HfTiFe4 [#164] by DFT-r2SCAN (remark: doubtful) -> unit cell volume 167.2 Å³, number of formula units Z 2
Hf2Sn [I4/mmm] by MACE-MPA-0 (machine-learned potential) -> cell volume V (6 atoms) 129.9 Å³
SnSi [#44] by MACE-MPA-0 (machine-learned potential) -> unit cell volume 231.3 Å³, number of atoms in the cell 8, volume per atom 28.91 Å³
TaVW6 [#123] by DFT-r2SCAN -> cell volume V (Z = 1) 126.2 Å³
molybdomenite (lead selenite) by DFT-PBE -> cell volume V (Z = 2) 169.0 Å³
InSc2Hf [#123] by DFT-PBEsol -> volume of the unit cell (4 atoms) 87.92 Å³
In2AlP3 [I-4m2] by DFT-r2SCAN -> cell volume V 286.3 Å³, number of formula units Z 2
V5Ga2C3 [R-3m] by DFT (LDA) -> unit-cell volume (hexagonal axes, 30 atoms) 321.9 Å³, volume per atom 10.73 Å³
TaCr3Al2C2 [#156] by DFT-r2SCAN -> unit cell volume 97.28 Å³, number of formula units Z 1, volume per atom 12.16 Å³
ScSiH [#63] by DFT-r2SCAN -> volume of the unit cell (Z = 4) 149.6 Å³
HgTeSe2 [#12] by r2SCAN+D3(BJ) -> unit cell volume (Z = 2) 219.9 Å³
BaCo2Ge2 [I4/mmm] by DFT-r2SCAN -> volume of the unit cell 201.8 Å³, number of atoms in the cell 10